Simulation summary

When AlCuTi in Imma is calculated with r2SCAN, the energy above hull is 10 meV/atom, the cohesive energy is 4.45 eV/atom, the states at Fermi level is 0.46 per eV per atom, the unenhanced Sommerfeld coefficient is 3.27 mJ/(mol K²) and the density is 5.29 g/cm³.
We ran r2SCAN on CuSbSe in Pnma and found that its energy above hull is 0.0 meV/atom, its cohesive energy is 3.16 eV/atom, its states at Fermi level is 0.02 per eV per atom, its unenhanced Sommerfeld coefficient is 0.15 mJ/(mol K²), its density is 5.90 g/cm³ and its formation energy with spin-orbit coupling is -0.164 eV/atom.
When W2N3 in P31 is calculated with r2SCAN, the energy above hull is 0.0 meV/atom, the cohesive energy is 6.62 eV/atom, the states at Fermi level is 0.03 per eV per atom, the unenhanced Sommerfeld coefficient is 0.35 mJ/(mol K²), the density is 12.51 g/cm³ and the formation energy with spin-orbit coupling is -0.535 eV/atom.
When Zn9Pd3Sr in C2/m is calculated with r2SCAN, the energy above hull is 56 meV/atom, the cohesive energy is 2.46 eV/atom, the states at Fermi level is 0.37 per eV per atom, the unenhanced Sommerfeld coefficient is 11.2 mJ/(mol K²) and the density is 7.87 g/cm³.
We ran r2SCAN on Rh4TmB4 in Ccce and found that its energy above hull is 15 meV/atom, its states at Fermi level is 0.40 per eV per atom, its unenhanced Sommerfeld coefficient is 8.55 mJ/(mol K²) and its density is 10.04 g/cm³.
When Zn3Sr4Sb8 in I-42m is calculated with r²SCAN+rVV10, the energy above hull is 43 meV/atom, the cohesive energy is 3.02 eV/atom, the states at Fermi level is 0.56 per eV per atom, the unenhanced Sommerfeld coefficient is 19.7 mJ/(mol K²), the density is 5.86 g/cm³ and the formation energy with spin-orbit coupling is -0.678 eV/atom.
We ran r2SCAN on InAu6Ba2Ge in C2/m and found that its energy above hull is 87 meV/atom, its cohesive energy is 3.60 eV/atom, its states at Fermi level is 0.35 per eV per atom, its unenhanced Sommerfeld coefficient is 8.2 mJ/(mol K²), its density is 10.55 g/cm³ and its formation energy with spin-orbit coupling is -0.509 eV/atom.
When GaAuMgCa in C2/m is calculated with r2SCAN, the energy above hull is 54 meV/atom, the cohesive energy is 3.10 eV/atom, the states at Fermi level is 0.38 per eV per atom, the unenhanced Sommerfeld coefficient is 3.60 mJ/(mol K²), the density is 6.34 g/cm³ and the formation energy with spin-orbit coupling is -0.607 eV/atom.